Computed values

Rb2KVF6 [Fm-3m] by PET-OMat-S (machine-learned potential) -> conventional cell volume 743.2 Å³, number of atoms in the cell 40